| crystal | symmetry | functional | result |
|---|---|---|---|
| NiAs-type chromium(II) selenide | P6₃/mmc | r²SCAN | highest mode slope 4.0 cm-1/GPa; highest mode Gruneisen parameter 1.36; least Gruneisen parameter of modes from 50 cm-1 1.36; bulk modulus 84 GPa |
| Y₂MgNi₄Ga₃ | P-4m2 | r²SCAN | mean Bader charge (Y) 1.73 e; mean Bader charge (Mg) 1.51 e; mean Bader charge (Ni) -0.95 e; mean Bader charge (Ga) -0.39 e |